Task: estimate the r2SCAN with HSE06 band edges result for the InAs(001)–LaGe interface (remark: this method failed its lab check).
Answer: electron Schottky barrier -0.74 eV and hole Schottky barrier 0.99 eV

Task: estimate the hybrid DFT (HSE06) result for As_Si substitutional impurity at the NiSi(212)∥Si(001) interface (1.69×10¹⁴ cm⁻²) (remark: a nearly equal site gives another shift; an idealized interface; the same calculation in r2SCAN failed its lab check).
Answer: Schottky barrier height for electrons 0.38 eV and Schottky barrier height to p-type material, φBp 0.77 eV

Task: estimate the r2SCAN with HSE06 band edges result for the GaP(001)–RuO2 interface (remark: this method failed a lab check: a barrier's change between two contacts on one III–V crystal; this method failed a lab check: a barrier's change between two nitrides or other such compounds on Si or Ge).
Answer: electron Schottky barrier 1.43 eV and hole Schottky barrier 0.80 eV

Task: estimate the r2SCAN with HSE06 band edges result for the SiGe(001)–Pb interface.
Answer: electron Schottky barrier 0.87 eV and hole Schottky barrier 0.17 eV

Q: What does r2SCAN+rVV10 with HSE06 band edges give for fcc Au(100) deposited on defect chalcopyrite ZnAl2Te4(100) (remark: this method failed a lab check: a barrier's change between two metals on one substrate)?
A: The electron Schottky barrier is 1.20 eV and the hole Schottky barrier is 0.99 eV.

Q: What does r2SCAN+rVV10 with HSE06 band edges give for Rh(111) on a monoclinic tungsten trioxide-structured WO3(−101) substrate?
A: The electron Schottky barrier is 0.0642 eV.

Task: estimate the r2SCAN with HSE06 band edges result for the H-terminated diamond(110)–NiGe interface (remark: this method failed its lab check).
Answer: electron Schottky barrier 4.92 eV and hole Schottky barrier 0.38 eV

Task: estimate the r2SCAN+rVV10 with HSE06 band edges result for TiN(001) on MgSiN2(010) (β-NaFeO2 structure).
Answer: electron Schottky barrier 2.74 eV

Task: estimate the r2SCAN with HSE06 band edges result for the F-terminated diamond(111)–HfRh interface (remark: this method failed its lab check).
Answer: electron Schottky barrier 0.45 eV and hole Schottky barrier 4.84 eV

Task: estimate the r2SCAN with HSE06 band edges result for the AlSb(001)–Os interface (remark: this method failed a lab check: a barrier's change between two contacts on one III–V crystal; this method failed a lab check: a barrier's change between two nitrides or other such compounds on Si or Ge).
Answer: electron Schottky barrier 0.821 eV and hole Schottky barrier 0.750 eV

Q: What does r2SCAN+rVV10 with HSE06 band edges give for face-centered cubic Ag(110) deposited on cubic CdSe(110), lattice match 2 (remark: this method failed a lab check: a barrier's change between two metals on one substrate)?
A: The electron Schottky barrier is 0.0882 eV and the hole Schottky barrier is 1.30 eV.
Experimentally, Ag on CdSe has a Schottky barrier for electrons of 0.43 eV (300 K, vacuum cleaved, photoresponse).

Q: What does r2SCAN with HSE06 band edges give for WSi2 on Si(110), with segregated Ca (remark: this method failed its lab check)?
A: The electron Schottky barrier is 0.26 eV and the hole Schottky barrier is 0.86 eV.